PET-OMat-S (machine-learned potential) gives LiNd2AgBi4 [P-4m2] a cell volume V (Z = 1) of 223.0 Å³.

DFT (r2SCAN) predicts that Ag2Ga2Mg [R-3m, #166] has a cell volume V (hexagonal axes, 15 atoms) of 266.1 Å³ and a volume per atom of 17.74 Å³.

SCAN predicts that hafnium germanate [P-4m2, #115] has a cell volume V (Z = 1) of 62.35 Å³.

optB88-vdW gives gamma-trisilicon tetranitride [Fd-3m, #227] a cell volume V (56 atoms) of 472.6 Å³.

DFT (LDA) predicts that InGaS3 [Cm] has a cell volume V (Z = 4) of 407.9 Å³.

r2SCAN+rVV10 predicts that AgInO4Zn2 [I-42m, #121] has a cell volume V (Z = 2) of 217.9 Å³.

PET-MAD-S 1.6 (machine-learned potential) predicts that CaLaNi2Si4 [Amm2, #38] has a cell volume V (16 atoms) of 277.6 Å³.

r2SCAN+U+rVV10 gives CrI6InRb2 [I4/m, #87] a cell volume V (Z = 2) of 789.6 Å³.

DFT (LDA) predicts that MgCdS2 [P-4m2] has a cell volume V of 91.79 Å³ and a number of formula units Z of 1.

DFT-PBE gives aluminium arsenide [C2/m, #12] a cell volume V of 195.8 Å³ and a number of atoms in the cell of 8.

DFT (r2SCAN) gives CaO14Si4Ta2 [Pmc21, #26] a cell volume V of 593.0 Å³ and a number of atoms in the cell of 42.

DFT-PBEsol gives BaBiCdF [P4/nmm, #129] a cell volume V (Z = 2) of 207.9 Å³.

hybrid DFT (HSE06) predicts that ZrGe2 [Cmcm] has a cell volume V (12 atoms) of 216.6 Å³.

DFT (r2SCAN) gives GaNi5P [P4/mmm, #123] a cell volume V of 78.75 Å³ and a number of formula units Z of 1.

DFT (r2SCAN) gives AuCu5Zn7 [Imm2, #44] a cell volume V (Z = 2) of 352.6 Å³.

DFT (LDA) predicts that tetragonal palladous oxide [P42/mmc, #131] has a cell volume V (4 atoms) of 47.64 Å³ and a volume per atom of 11.91 Å³.